Simulation summary

DFT-r2SCAN run on AuSn with Pd on 5 of 10 Au sites finished: volume change on forming from the elements = -2.73 %, heat of formation = -0.394 eV/atom, energy above competing phases = -0.0097 eV/atom
DFT-r2SCAN run on Ni3Sn with 5/18 of the Ni sublattice occupied by Au and 2/6 of the Sn sublattice by In (remark: it fails the test of stability) finished: volume change on forming from the elements = -12.4 %, heat of formation = -0.0858 eV/atom, energy above competing phases = 0.073 eV/atom
DFT-r2SCAN run on Ag3Sn with 7/18 of the Ag sublattice occupied by Au and 1/6 of the Sn sublattice by Sb finished: volume change on forming from the elements = -5.54 %, heat of formation = -0.0448 eV/atom, energy above competing phases = 0.039 eV/atom
DFT-r2SCAN run on CuSn with 1/10 of the Cu sublattice occupied by Fe finished: volume change on forming from the elements = -4.73 %, heat of formation = -0.0261 eV/atom, energy above competing phases = 0.021 eV/atom
DFT-r2SCAN run on Cu4Al with 6/16 of the Cu sublattice occupied by Au finished: volume change on forming from the elements = -1.87 %, heat of formation = -0.198 eV/atom, energy above competing phases = -0.0070 eV/atom
DFT-r2SCAN run on Cu4Al with 3/16 of the Cu sublattice occupied by Ni and 1/4 of the Al sublattice by In (remark: it fails the test of stability) finished: volume change on forming from the elements = -2.49 %, heat of formation = -0.0987 eV/atom, energy above competing phases = 0.11 eV/atom
DFT-r2SCAN run on PtGa with 1/12 of the Pt sublattice occupied by Ni and 3/12 of the Ga sublattice by Al finished: volume change on forming from the elements = -12.2 %, heat of formation = -0.760 eV/atom, energy above competing phases = 0.0017 eV/atom
DFT-r2SCAN run on Cu3Sn with Fe on 12 of 30 Cu sites and Al on 5 of 10 Sn sites finished: volume change on forming from the elements = -6.89 %, heat of formation = -0.0556 eV/atom, energy above competing phases = 0.0543 eV/atom
DFT-r2SCAN run on Cu3Sn with 6/30 of the Cu sublattice occupied by Zn and 2/10 of the Sn sublattice by Bi (remark: it fails the test of stability) finished: volume change on forming from the elements = -7.61 %, heat of formation = 0.0411 eV/atom, energy above competing phases = 0.094 eV/atom
DFT-r2SCAN run on Cu3Al with 7/18 of the Cu sublattice occupied by Ag (remark: it fails the test of stability) finished: volume change on forming from the elements = -2.63 %, heat of formation = -0.0940 eV/atom, energy above competing phases = 0.0702 eV/atom
DFT-r2SCAN run on Au2Al with 8/16 of the Au sublattice occupied by Fe finished: volume change on forming from the elements = -4.56 %, heat of formation = -0.268 eV/atom, energy above competing phases = 0.0013 eV/atom
DFT-r2SCAN run on Cu3Al with Co on 4 of 18 Cu sites and Sb on 2 of 6 Al sites (remark: it fails the test of stability) finished: volume change on forming from the elements = -8.51 %, heat of formation = -0.0512 eV/atom, energy above competing phases = 0.13 eV/atom